DFT results

r2SCAN+rVV10 predicts that Cs6Au2ICl3 (C2/m, #12) has an electrons per atom (filled shells, Cl 3p) of 5.8 and a band centre from the valence band top (filled shells, Cl 3p) of -1.79 eV.
r²SCAN predicts that SrAgZn (C2/m) has an electrons per atom (filled shells, Ag 4d) of 9.9, a band centre from the Fermi level (filled shells, Ag 4d) of -5.02 eV, an electrons per atom (filled shells, Zn 3d) of 10 and a band centre from the Fermi level (filled shells, Zn 3d) of -7.42 eV.